Simulation summary

According to r2SCAN meta-GGA, Tl3Fe4F13 [I4/mmm] has a cell volume (Z = 2) of 540.0 Å³ and a volume per atom of 13.50 Å³.
According to SevenNet-l3i5 (machine-learned potential), Cd4SeTe3 [R3m] has a cell volume (hexagonal axes) of 834.1 Å³ and a number of atoms in the cell of 24.
At the HSE06 hybrid DFT level, Pt2NiGe3 [R3m] shows a cell volume (hexagonal axes) of 302.6 Å³ and a number of formula units Z of 3.
According to DFT (PBEsol), La2C2O [C2/c] has a cell volume of 369.5 Å³ and a number of formula units Z of 4.
According to r2SCAN meta-GGA, AlBe4Cu [F-43m] has a cell volume of 227.5 Å³ and a number of formula units Z of 4.
According to DFT (PBEsol), MgPbS3Sn [P3m1] has a cell volume of 134.3 Å³ and a number of atoms in the cell of 6.
At the SevenNet-l3i5 (machine-learned potential) level, AgGaOS [P3m1] shows a cell volume of 67.12 Å³ and a number of atoms in the cell of 4.
According to r2SCAN meta-GGA, BaO6Rh2 [P-31m] has a cell volume of 132.2 Å³, a number of formula units Z of 1 and a volume per atom of 14.69 Å³.
At the r2SCAN meta-GGA level, Al2GaO7P [Cm] shows a cell volume of 229.5 Å³, a number of atoms in the cell of 22 and a volume per atom of 10.43 Å³.
According to PET-MAD-S 1.6 (machine-learned potential), Ag2Ba3Bi4 [C2/m] has a cell volume (Z = 2) of 643.3 Å³.
At the EAM (force field) level, gold (Au) [Im-3m] shows a cell volume (2 atoms) of 33.91 Å³.
According to SevenNet-l3i5 (machine-learned potential), Ag3Ca2Sn [R-3m] has a cell volume (hexagonal axes) of 426.9 Å³ and a number of formula units Z of 3.
According to r2SCAN meta-GGA, AsBa2Pt6Sn [C2/m] has a cell volume of 460.2 Å³ and a number of atoms in the cell of 20.
At the HSE06 hybrid DFT level, NbRh2 [Cmmm] shows a cell volume of 176.3 Å³ and a number of atoms in the cell of 12.
According to DFT (PBEsol), Ga2MgSr [R3m] has a cell volume (hexagonal axes) of 305.0 Å³ and a number of atoms in the cell of 12.
At the r2SCAN+rVV10 level, Cl5LiRb4 [P2/m] shows a cell volume (20 atoms) of 564.2 Å³ and a volume per atom of 28.21 Å³.